Simulation summary

r2SCAN+rVV10 shifted to the HSE06 gap run on PbS2 (space group Pnnm) finished: long-wavelength limit of the optical refractive index n∞ = 2.95, ε∞ = 8.69, refractive index n (λ = 589 nm) = 2.92, long-wavelength refractive-index anisotropy = 0.582, Δn(589 nm) = 0.466, threshold energy for direct absorption of 1 per micrometer = 1.62 eV
r2SCAN run on LaCuAlSi2 (space group I-4m2) finished: volume-specific absorption cross-section σ_abs/V of a small sphere in H₂O (400–700 nm) = 14 μm²/μm³, volume-specific absorption cross-section σ_abs/V of a small sphere in H₂O (700–1350 nm) = 4.6 μm²/μm³
r2SCAN+rVV10 run on PtSe2F (space group P-1), calculated at 600 K finished: frequency below which phonons contribute 50% of κL = 44 cm⁻¹, frequency below which phonons contribute 90% of κL = 111 cm⁻¹
r2SCAN run on ZrRu2Si (space group Fm-3m) finished: V/N = 14.8 Å³/atom